Compound; Space group; Theory; Remark; Result
Mn4Co2GeSi; P-4m2; DFT (r2SCAN); -; magnetic moment 2.0 μB per formula unit
Al₃AuSc₄; No. 123; DFT (r2SCAN); -; total spin moment 0.00 μB/formula unit
Cr3TiO6; P1; r2SCAN+U; -; magnetic moment per formula unit 2.0 μB
CaF₂HRb; No. 123; r2SCAN+rVV10; -; net magnetic moment 0.00 μB/formula unit
CuLi₂N; No. 164; DFT (r2SCAN); -; total magnetic moment 0.00 μB per formula unit
mawsonite Cu₆Fe₂S₈Sn; -; DFT (r2SCAN); -; net moment per formula unit 0.00 μB
As₃Mn₄Te; No. 65; DFT (r2SCAN); -; total spin moment per formula unit 16.9 μB
Ba2Fe2O5; P4/mmm; r2SCAN+U; -; magnetic moment 0.00 μB/formula unit
iron palladium; No. 166; DFT-PBEsol; -; magnetic moment 3.22 μB per formula unit
La2CrVO6; P21/c; r2SCAN+rVV10; -; magnetic moment 1.0 μB/formula unit
CrTiCN; P4mm; hybrid DFT (HSE06); another spin order may be lower; net moment 2.51 μB/formula unit
ZrMnGe; Pnma; DFT-PBEsol; other calculations of this phase find no net moment; total moment μ_tot 1.69 μB per formula unit